compound	space group	functional	result
Mn2PaO6	I4/mmm	r2SCAN+U	principal component of the electric field gradient at the manganese site -6.97 ×10²¹ V/m²; electric field gradient asymmetry η at the manganese nucleus 0.00; magnitude of e²qQ/h at the Mn site 55.6 MHz; highest zero-field quadrupole resonance frequency of the Mn nuclei 16.7 MHz
Bi3 Sb1	No. 25	r2SCAN+rVV10	principal component of the electric field gradient at the antimony site 4.64 ×10²¹ V/m²; electric field gradient asymmetry η at the antimony nucleus 0.57; magnitude of e²qQ/h at the Sb site 61.0 MHz; highest zero-field quadrupole resonance frequency of the Sb nuclei 17.3 MHz
ZrVTe4	P2/m	r2SCAN+rVV10	principal component of the electric field gradient at the zirconium site -5.03 ×10²¹ V/m²; electric field gradient asymmetry η at the zirconium nucleus 0.45; magnitude of e²qQ/h at the Zr site 21.4 MHz; highest zero-field quadrupole resonance frequency of the Zr nuclei 6.19 MHz; principal component of the electric field gradient at the vanadium site 3.24 ×10²¹ V/m²; electric field gradient asymmetry η at the vanadium nucleus 0.96
Mg2 Sn1 Zn1	No. 123	r2SCAN meta-GGA	principal component of the electric field gradient at the magnesium site 0.08 ×10²¹ V/m²; electric field gradient asymmetry η at the magnesium nucleus 0.23; magnitude of e²qQ/h at the Mg site 0.388 MHz; highest zero-field quadrupole resonance frequency of the Mg nuclei 0.115 MHz; principal component of the electric field gradient at the zinc site -0.99 ×10²¹ V/m²; electric field gradient asymmetry η at the zinc nucleus 0.00
Ni14 Ta1 Zn1	No. 123	r2SCAN meta-GGA	principal component of the electric field gradient at the tantalum site -7.06 ×10²¹ V/m²; electric field gradient asymmetry η at the tantalum nucleus 0.00; magnitude of e²qQ/h at the Ta site 541 MHz; highest zero-field quadrupole resonance frequency of the Ta nuclei 116 MHz; principal component of the electric field gradient at the zinc site 0.03 ×10²¹ V/m²
Mo4 Nb5 Ta2	No. 12	r2SCAN meta-GGA	principal component of the electric field gradient at the tantalum site 3.95 ×10²¹ V/m²; electric field gradient asymmetry η at the tantalum nucleus 0.75; magnitude of e²qQ/h at the Ta site 303 MHz; highest zero-field quadrupole resonance frequency of the Ta nuclei 60.9 MHz
Cl1 K1 O2 Se1	No. 11	r2SCAN meta-GGA	principal component of the electric field gradient at the chlorine site 14.0 ×10²¹ V/m²; electric field gradient asymmetry η at the chlorine nucleus 0.07; magnitude of e²qQ/h at the Cl site 27.7 MHz; highest zero-field quadrupole resonance frequency of the Cl nuclei 13.9 MHz; principal component of the electric field gradient at the oxygen site 11.6 ×10²¹ V/m²; electric field gradient asymmetry η at the oxygen nucleus 0.81
Sr3Rh3P2	Pnma	r2SCAN meta-GGA	principal component of the electric field gradient at the phosphorus site -1.43 ×10²¹ V/m²; electric field gradient asymmetry η at the phosphorus nucleus 0.70
Cu1 Sc3 Se1	No. 12	r2SCAN meta-GGA	principal component of the electric field gradient at the copper site -4.91 ×10²¹ V/m²; electric field gradient asymmetry η at the copper nucleus 0.12; magnitude of e²qQ/h at the Cu site 26.1 MHz; highest zero-field quadrupole resonance frequency of the Cu nuclei 13.1 MHz; principal component of the electric field gradient at the selenium site 5.76 ×10²¹ V/m²; electric field gradient asymmetry η at the selenium nucleus 0.12
Cl2 Cs2 F4 Pd1	No. 139	r2SCAN meta-GGA	principal component of the electric field gradient at the cesium site 7.27 ×10²¹ V/m²; electric field gradient asymmetry η at the cesium nucleus 0.00; magnitude of e²qQ/h at the Cs site 0.603 MHz; highest zero-field quadrupole resonance frequency of the Cs nuclei 0.129 MHz; principal component of the electric field gradient at the chlorine site 26.8 ×10²¹ V/m²; electric field gradient asymmetry η at the chlorine nucleus 0.00
Ba2 F12 V3	No. 2	r2SCAN+U	principal component of the electric field gradient at the barium site -4.90 ×10²¹ V/m²; electric field gradient asymmetry η at the barium nucleus 0.04; magnitude of e²qQ/h at the Ba site 28.0 MHz; highest zero-field quadrupole resonance frequency of the Ba nuclei 14.0 MHz
Cu2 Ga1 Pd3	No. 65	r2SCAN meta-GGA	principal component of the electric field gradient at the gallium site -2.25 ×10²¹ V/m²; electric field gradient asymmetry η at the gallium nucleus 0.58; magnitude of e²qQ/h at the Ga site 9.30 MHz; highest zero-field quadrupole resonance frequency of the Ga nuclei 4.90 MHz
Au2 Sc3 Zn1	No. 164	r2SCAN meta-GGA	principal component of the electric field gradient at the zinc site -0.81 ×10²¹ V/m²; electric field gradient asymmetry η at the zinc nucleus 0.00; magnitude of e²qQ/h at the Zn site 2.39 MHz; highest zero-field quadrupole resonance frequency of the Zn nuclei 0.716 MHz
CaZn2Sn2	C2/m	r2SCAN meta-GGA	principal component of the electric field gradient at the calcium site 0.33 ×10²¹ V/m²; electric field gradient asymmetry η at the calcium nucleus 0.21; magnitude of e²qQ/h at the Ca site 0.322 MHz; highest zero-field quadrupole resonance frequency of the Ca nuclei 0.069 MHz; principal component of the electric field gradient at the zinc site -2.33 ×10²¹ V/m²; electric field gradient asymmetry η at the zinc nucleus 0.92
Ag1 Ba2 Bi3 Pt4	No. 115	r2SCAN+rVV10	principal component of the electric field gradient at the barium site -1.42 ×10²¹ V/m²; magnitude of e²qQ/h at the Ba site 8.13 MHz; highest zero-field quadrupole resonance frequency of the Ba nuclei 4.11 MHz; principal component of the electric field gradient at the silver site 5.30 ×10²¹ V/m²; electric field gradient asymmetry η at the silver nucleus 0.00
MnCr2SbO8	Cmmm	r2SCAN+U	principal component of the electric field gradient at the manganese site -1.31 ×10²¹ V/m²; electric field gradient asymmetry η at the manganese nucleus 0.71; magnitude of e²qQ/h at the Mn site 10.4 MHz; highest zero-field quadrupole resonance frequency of the Mn nuclei 2.90 MHz; principal component of the electric field gradient at the chromium site -3.69 ×10²¹ V/m²; electric field gradient asymmetry η at the chromium nucleus 0.73